First-principles data

Within r2SCAN+U, chromium phosphate in Pnma is found to have a shear modulus of 70.6 GPa, a Young's modulus of 168 GPa, a Poisson ratio of 0.19, a density of 3.80 g/cm³, a hydrostatic bulk modulus of 89.8 GPa and a universal anisotropy index of 0.08.

Within r2SCAN, CaGeO₈P₂ in C2/m is found to have a shear modulus of 66.2 GPa, a Young's modulus of 160 GPa, a Poisson ratio of 0.21, a density of 3.64 g/cm³, a hydrostatic bulk modulus of 81.0 GPa and a universal anisotropy index of 0.82.

Within r2SCAN+U, LuO₆TaV₂ in R3 is found to have a shear modulus of 70 GPa and a Young's modulus of 185 GPa.

Within r2SCAN, Cu₆MnZn₂ in C2/m is found to have a shear modulus of 50.6 GPa, a Young's modulus of 135 GPa, a Poisson ratio of 0.34, a density of 8.55 g/cm³, a hydrostatic bulk modulus of 138 GPa and a universal anisotropy index of 2.3.